Simulation summary

Calculations on O1-CoO2 (P-3m1) with r2SCAN+U+rVV10 yield a net moment of 0.00 μB/formula unit. Calculations on CrAlF6 (Fm-3m) with LDA+U (remark: other calculations of this phase find no net moment) yield a net moment of 3.00 μB/formula unit. Calculations on PbLu2Se4 (Pnma) with HSE06 yield a net moment of 0.00 μB/formula unit. Calculations on Mg3FePt2 (Fd-3m) with PBE (remark: another spin order may be lower) yield a net moment of 3.07 μB/formula unit. With PBEsol+SOC, we obtain for CeIr2Sn2 (P4/nmm) (remark: other calculations of this phase find no net moment) a net moment of 0.61 μB/formula unit. With r2SCAN+rVV10, we obtain for TmTh2Pt2AgSn3 (Amm2) (remark: 4f moments left out) a net moment of 0.00 μB/formula unit. Calculations on Ca6Cu2Sn7 (C2/m) with PBE yield a net moment of 0.00 μB/formula unit. With r2SCAN, we obtain for Cd2ZnS3 (Imm2) a net moment of 0.00 μB/formula unit. With HSE06, we obtain for beta-VTeO4 (P21/c) (remark: the magnetic order is undecided) a net moment of 1.00 μB/formula unit. With RPBE, we obtain for CaFeSi2O6 (C2/c) (remark: other calculations of this phase find no net moment) a net moment of 4.0 μB/formula unit. With r2SCAN, we obtain for strontium chromate(VI) (P6_222) a net moment of 0.00 μB/formula unit. With r2SCAN, we obtain for CuCdAlS3 (C222_1) a net moment of 0.00 μB/formula unit. With r2SCAN, we obtain for WNiSi (Pnma) a net moment of 0.00 μB/formula unit. Calculations on Co2AsTe2 (P63/mmc) with r2SCAN+rVV10 yield a net moment of 0.00 μB/formula unit. With r2SCAN, we obtain for BaUO2F4 (C2/m) a net moment of 0.00 μB/formula unit. With r2SCAN, we obtain for Ag2Ir2O5 (R-3m) a net moment of 1.75 μB/formula unit. Calculations on InW3O6 (P-1) with r2SCAN yield a net moment of 0.00 μB/formula unit. Calculations on TlGa3N4 (I-42m) with HSE06 yield a net moment of 0.00 μB/formula unit. With PBE, we obtain for MnPtSe2 (Pmma) (remark: another spin order may be lower) a net moment of 3.23 μB/formula unit. With r2SCAN+rVV10, we obtain for MnFeSe2I (P2_1/c) a net moment of 0.00 μB/formula unit. With r2SCAN+U, we obtain for Mg3Co2O6 (C2/m) a net moment of 0.00 μB/formula unit. Calculations on LiOsO2F2 (Pnc2) with r2SCAN yield a net moment of 0.00 μB/formula unit. With MS2, we obtain for TaRuBe4 (F-43m) a net moment of 0.00 μB/formula unit. Calculations on CsVBr3 (P6_3/mmc) with PBEsol0 (remark: not the ground state) yield a net moment of 3.0 μB/formula unit. With r2SCAN, we obtain for Sn3Ta5O15 (Pc) a net moment of 0.00 μB/formula unit. Calculations on neptunium monosulfide (Pm-3m) with r2SCAN (remark: another spin order may be lower) yield a net moment of 4.95 μB/formula unit. With r2SCAN, we obtain for LaY6Sc (P4/mmm) a net moment of 0.00 μB/formula unit. With r2SCAN, we obtain for beryllia (Pa-3) a net moment of 0.00 μB/formula unit. With HSE06+D3, we obtain for Bi2Fe4O9 (Pbam) (remark: D3 may have made this false; in its own antiferromagnetic order) a net moment of 0.00 μB/formula unit. With r2SCAN, we obtain for KNiTiS3 (P2_1/m) a net moment of 0.00 μB/formula unit. Calculations on Co4InO8 (F-43m) with HSE06 yield a net moment of 1.00 μB/formula unit. Calculations on V3Mn6Zn2Cd (Cmmm) with PBEsol (remark: doubtful; another spin order may be lower) yield a net moment of 8.72 μB/formula unit.